ScZr₂Al [I4/mmm] | r²SCAN | abs(CQ) for Zr 3.11 MHz | highest pure quadrupole resonance frequency of zirconium 0.932 MHz | electric field gradient Vzz at Al 0.44 ×10²¹ V/m² | η of the EFG at Al 0.00 | abs(CQ) for Al 1.57 MHz | highest pure quadrupole resonance frequency of aluminum 0.471 MHz
LaSc4Au5 [P4/mmm] | r²SCAN | Im ε_inter at ħω = 3 eV 7.4 | Im ε_inter at ħω = 5 eV 7.6
Zr₉In₂Sn [P4/mmm] | r²SCAN | unscreened Drude plasma energy 3.38 eV | lowest of the three principal unscreened plasma energies 3.23 eV | ħω of the lowest plasmon 15.77 eV | −ε′/ε″ (633 nm) 0.15 | solar absorptance of an opaque sample 38 % | luminous transmittance of a 10 nm thick film 22 %
Zn2ScPd3 [P4/mmm] | GGA-PBEsol | formation enthalpy -0.69 eV atom⁻¹
CaC2 [I4/mmm], interstitial H, in the growth that favours it most | r2SCAN with HSE06 band edges | defect formation energy at the valence band maximum (q = +1) -1.15 eV | defect formation energy at the valence band maximum (q = 0) 1.39 eV | defect formation energy at the valence band maximum (q = -1) 4.62 eV
PmTeCl [P4/nmm] | r2SCAN+rVV10 | energy offset between the first and second valence bands 0.00 eV
Pd(NO₃)₂ [P2₁/c] | r2SCAN+rVV10 | calculated Eg^dir 1.84 eV
Ruddlesden–Popper Ba₃Sn₂O₇, Sn vacancy | HSE (remark: further charges may be stable) | transition level ε(+4/+2) measured from the VBM 0.56 eV | transition level ε(+4/+2) measured down from the CBM 2.98 eV | transition level ε(+2/0) measured from the VBM 1.06 eV | transition level ε(+2/0) measured down from the CBM 2.48 eV | transition level ε(0/-1) measured from the VBM 1.45 eV | transition level ε(0/-1) measured down from the CBM 2.09 eV
Ce₂IrPdGe₄ [Amm2] | r²SCAN | Ce-5d N(EF) per eV per Ce atom 0.46 | Ce-4f N(EF) per eV per Ce atom 0.97 | Ir-5d N(EF) per eV per Ir atom 0.38 | Pd-4d N(EF) per eV per Pd atom 0.30 | Ge-4s N(EF) per eV per Ge atom 0.057 | Ge-4p N(EF) per eV per Ge atom 0.25
Nb4Mo [I4/m] | HISS | electronic density of states near the Fermi level (within about 0.2 eV) 0.950 states/eV per atom
Co₃Pt₁₃ [Amm2] | r²SCAN | formation enthalpy -0.02 eV atom⁻¹
Ca₃Pd₂Sb₂ [Pbcm] | r²SCAN | Drude plasma frequency 0.87 eV | rms electron group velocity at EF 2.00 ×10⁵ m/s | figure of merit ρ0λ 140 ×10⁻¹⁶ Ω m² | lowest Drude plasma frequency 0.72 eV | max. plasma freq. 1.04 eV | ρ0λ along the best axis 106 ×10⁻¹⁶ Ω m²
MnCo₂ [C2/m] | r²SCAN | Js 2.36 T | Fermi-level spin polarization -47 %
Ca₂NiAl₃ [P6₃/mmc] | r²SCAN | mean atoms-in-molecules (AIM) charge on Ca 1.27 e | mean atoms-in-molecules (AIM) charge on Ni -1.73 e | mean atoms-in-molecules (AIM) charge on Al -0.27 e
LiAuGe₂Cl₆ [R3̄] | r²SCAN | mean atomic volume 27.9 Å³ per atom
Be₂(AsO₄)(OH)·2H₂O [P2₁/c] | r2SCAN+rVV10 | occupation n_2p per O atom 5.0 | occupied O 2p band center relative to the valence band maximum -2.58 eV
ScNiCuZn [F4̄3m] | GGA-PBEsol | formation enthalpy -0.33 eV atom⁻¹
Rb₂ZrClI₃Br₂ [Cm], ε = +3% along [001], all other strain components zero | r2SCAN+D3(BJ) | calculated energy band gap 2.30 eV
Ta₃V₈Pt [R3m] | r²SCAN | occupation n_5d per Ta atom 4.0 | band center ε_5d − EF of occupied Ta states -1.90 eV | occupation n_3d per V atom 4.0 | band center ε_3d − EF of occupied V states -1.60 eV | occupation n_5d per Pt atom 8.8 | band center ε_5d − EF of occupied Pt states -4.14 eV
MgTiN2 [P2/c] | HSE | calculated Eg^dir 1.58 eV
Zr2Ti3NbN6 [Pm], neutral Zr-on-Ti antisite (site 2 of 3), 24-atom cell | GGA-PBEsol | electronic density of states near the Fermi level (within about 0.4 eV) 0.370 states/eV per atom
Mg₃TeSe₂(0 1 0) surface [Cc] | r2SCAN+rVV10 | surface ionization energy 6.35 eV
I-42d CdGeAs2(101) on Pnnm FeAs2(010) | r2SCAN+rVV10 | ideal work of separation (W_sep) 0.71 J m-2 | minimum interfacial distance 2.59 angstrom | interfacial dipole -0.39 eV
Bi3SbS6 [R-3m], temperature: 900, bands: hse06, carriers: holes, doping: 19 | AMSET without the carriers' screening of phonons (r2SCAN's bands fitted to HSE06's, with spin-orbit coupling) | AMSET-predicted Seebeck coefficient α at nh = 10¹⁹ cm⁻³ and T = 900 K -211 μV K⁻¹ | AMSET-calculated p-type power factor maximized over carrier concentration at 900 K 2.5 μW/(cm K²) | maximum p-type power factor along the best axis at 900 K from AMSET 3.1 μW/(cm K²) | p-type power factor anisotropy at 900 K (AMSET, best-axis peak over worst-axis value at the same doping) 2.3 | peak p-type ZT at 900 K with an assumed lattice thermal conductivity 0.21